First-principles data

formula & case & theory & remark & vertical level above valence band (charge -1 to 0) [eV] & vertical level below conduction band (charge -1 to 0) [eV] \\
\hline
amorphous MgAl2O4 & Ti on Mg's site, mean over sites & HSE & this method missed its lab check; a learned potential made the glass; only 1 of 6 sites gave a value & 2.87 & 2.27 \\